DFT results

GaAl2P3 (space group Cc), Mg on Ga's site | r2SCAN with HSE06 band edges | transition level above valence band (0/-1): 0.08 eV | transition level below conduction band (0/-1): 2.21 eV